formula & space group & system & theory & remark & result \\
\hline
hexagonal Li2Sb & P-62c, #190 & - & r2SCAN + spin-orbit coupling & The undoped crystal's own electrons and holes change the coefficient by 10 μV/K or more up to 10²¹ per cm³ at 300 K, up to 10²¹ at 600 K and up to 10²¹ at 900 K, and the second set's often at heavier doping and lower temperature too. Those values, of which some even have their sign reversed, hang on the overlap, and on giving electrons and holes the same relaxation time. r2SCAN can close a real gap. HSE06 gives these bands no gap & thermopower S (undoped, T = 300 K) 9 uV/K; thermopower S (undoped, T = 600 K) 0 uV/K; thermopower S (undoped, T = 900 K) -11 uV/K \\
In2AlN3 & Cmc21 & Al on In's site, in equilibrium with the phases into which the crystal would decompose & r2SCAN with HSE06 band edges & - & formation energy E_f of the defect with charge 0 for a Fermi level at the top of the valence band 0.38 eV \\
trigonal Pb2BaTe3 & P-3m1, #164 & - & GLLB-SC & - & conduction-band effective mass 0.22 mₑ \\
hexagonal SnCuLa3Se7 & P63, #173 & - & r2SCAN+rVV10 & - & La root mean square displacement (1D RMSD) at 298 K 0.096 Å; Cu root mean square displacement (1D RMSD) at 298 K 0.132 Å; Sn root mean square displacement (1D RMSD) at 298 K 0.099 Å; Se root mean square displacement (1D RMSD) at 298 K 0.099 Å \\
NbS/Ge(001) stack & - & - & r2SCAN with HSE06 band edges & this method failed its lab check & electron injection barrier 0.31 eV; hole injection barrier 0.34 eV \\
monoclinic Mo2AcO7F & P2/c, #13 & - & DFT-r2SCAN & - & formation energy relative to the convex hull 45 meV per atom; atomization energy per atom 5.91 eV/atom; theoretical density 4.71 g cm⁻³; ΔEf with SOC -2.680 eV/atom \\
AgBiCr2O8 & I-4 & electrons & HSE06 + spin-orbit coupling & - & maximum power factor divided by relaxation time at 300 K 16 ×10¹⁰ W/(m K² s); maximum power factor divided by relaxation time at 600 K 31 ×10¹⁰ W/(m K² s); maximum power factor divided by relaxation time at 900 K 37 ×10¹⁰ W/(m K² s) \\
Y5GaS5 & C2/m & - & DFT-r2SCAN & - & centre of gravity of the occupied S 3p states with respect to the Fermi energy -3.88 eV \\
low-temperature WLa2O6 & - & valence-band holes & DFT-HSE06 & The holes are so heavy that they may hop rather than move in bands, which the calculation assumes & maximum power factor divided by relaxation time at 300 K 5.9 ×10¹⁰ W/(m K² s); maximum power factor divided by relaxation time at 600 K 6.1 ×10¹⁰ W/(m K² s); maximum power factor divided by relaxation time at 900 K 6.5 ×10¹⁰ W/(m K² s) \\
orthorhombic Al2Ca5P6 & Pbam, #55 & valence-band holes & r2SCAN + spin-orbit coupling & The undoped crystal's own electrons and holes change the coefficient by 10 μV/K or more up to 10¹⁹ per cm³ at 900 K, and the second set's often at heavier doping and lower temperature too. Those values hang on the gap, and on giving electrons and holes the same relaxation time. r2SCAN usually makes a gap too narrow. HSE06 gives these bands a gap of 1.19 eV & thermoelectric power (TEP) at 300 K with doping of 1e+18 per cubic centimetre 585 uV/K; thermoelectric power (TEP) at 300 K with doping of 1e+19 per cubic centimetre 387 uV/K; thermoelectric power (TEP) at 300 K with doping of 1e+20 per cubic centimetre 190 uV/K; thermoelectric power (TEP) at 300 K with doping of 1e+21 per cubic centimetre 15 uV/K \\
TaTiNb4Ge4 & P4/m & - & DFT-PBEsol & - & E_f -0.55 eV/atom \\
triclinic Ta2Bi4O11 & P-1, #2 & - & r2SCAN shifted to the HSE06 gap + spin-orbit coupling & - & refractive index at 589 nm at 32° to the c axis 2.44; refractive index n at 4° from [010] (λ = 589 nm) 2.47; n (λ = 589 nm, E at 32° to a) 2.48 \\
orthorhombic TiGdNaO4 & Pbcm, #57 & - & DFT-r2SCAN & - & AFM ordering temperature (TN) 2.8 K; mean-field transition temperature TMF 6.5 K; ΘCW -14 K; total magnon bandwidth W_mag 0.71 meV; highest magnon speed 0.28 km/s \\
film of CdSnAs2(110) (I-42d) on InGaSb2(112) (P-4m2) [zincblende (110)], coincidence cell 2 & - & - & r2SCAN+rVV10 with HSE06 band edges & not checked against measurements & hole barrier from CdSnAs2 into InGaSb2 -0.52 eV; electron barrier from InGaSb2 into CdSnAs2 -0.44 eV \\
VPtGe & P21/m & - & DFT-r2SCAN & - & DOS at the Fermi level 0.38 per eV per atom \\
orthorhombic Na2AmO5B & Cmcm, #63 & - & DFT-HSE06 & - & computed energy band gap 2.54 eV \\